Simulation summary

Formula	Symmetry	Theory	Remark	Total magnetic moment [μB per formula unit]
Ag3HgI3	C2/m	r2SCAN+rVV10	-	0.00
Tl2SiSe3	No. 2	r2SCAN+rVV10	-	0.00
MnPd2F6 (manganese palladium fluoride)	No. 146	r2SCAN+U	-	5.00
PtCoPd	P3m1	WC	other calculations of this phase find no net moment	2.60
KMnCrTe2 (potassium manganese chromium telluride)	No. 66	r2SCAN	-	0.00
CaYMnC2 (calcium yttrium manganese carbide)	No. 62	r2SCAN	-	0.00
spinel CuCo2Se4	-	r2SCAN	-	0.00
Co5Pt2	C2/m	PBEsol	-	9.33
spinel Mg2VO4	-	r2SCAN	-	0.00
pyrite-type IrO2	-	r2SCAN	-	0.6
Ra2VSi2O7Cl	P4bm	r2SCAN+U	-	0.00
Ti5V2Ag21 intermetallic	No. 164	PBE	another spin order may be lower	7.06
PbSnO3 (lead tin oxide)	No. 148	r2SCAN	-	0.00
Li6VBr2Cl6	No. 225	LDA	another spin order may be lower	3.0
VH4O2BrCl	No. 8	r2SCAN	not the ground state	3.00
Cu5AlO4 (copper aluminum oxide)	No. 1	r2SCAN	-	0.00
SmCo2B2	I4/mmm	r2SCAN+rVV10	4f moments left out	0.00
TlLaTe2 (thallium lanthanum telluride)	No. 166	r2SCAN+rVV10	-	0.00
Gd2V2O7 (gadolinium vanadium oxide)	No. 2	r2SCAN+U	the magnetic order is undecided	9.00
Li2MnAlN4 (lithium manganese aluminum nitride)	No. 7	r2SCAN	-	0.00
Cu3Co9O16 (copper cobalt oxide)	No. 160	r2SCAN+U	-	6.00
PdTaBO6	No. 33	r2SCAN	-	0.00
CdZn4Se4S	No. 44	HSE06	-	0.00
PrGa4 intermetallic	No. 74	r2SCAN	4f moments left out	0.00